Q: What does HSE06 + spin-orbit coupling give for holes in silver tetrathiophosphate (Ag₃PS₄) (P4̄3n, #218)?
A: The maximum S²σ/τ at 300 K is 22 ×10¹⁰ W/(m K² s), the maximum S²σ/τ at 600 K is 50 ×10¹⁰ W/(m K² s) and the maximum S²σ/τ at 900 K is 68 ×10¹⁰ W/(m K² s).

Q: What does PBEsol give for Pt2Au (Fd-3m)?
A: The N(E) within ~0.2 eV of E_F is 0.541 states/eV per atom.